CaPdF$_{5}$ [C2/c, #15], oxygen-on-fluorine substitution (site 1 of 3), x_O = 3.33% | r2SCAN (remark: doubtful: the cells may be in different spin or electronic states, so their differences needn't come from the stated change) | average of the 3 shortest interatomic distances from the doping site: 2.104 Å | change in average atomic volume: -0.829 %